DFT results

PET-OMAD-S (machine-learned potential) predicts that In3P2As (space group P-3m1) has a conventional cell volume of 126.5 Å³, a number of formula units Z of 1 and a volume per atom of 21.08 Å³.
GGA-PBE gives Mg6Pd (space group Cmcm) a unit cell volume (Z = 4) of 590.5 Å³.
r²SCAN predicts that Fe3Ni2N (space group P4_132) has a cell volume V of 245.3 Å³, a number of atoms in the cell of 24 and a volume per atom of 10.22 Å³.
PET-OMat-S (machine-learned potential) predicts that InAl2Sb2As (space group P3m1) has a volume of the unit cell of 179.0 Å³, a number of formula units Z of 1 and a volume per atom of 29.84 Å³.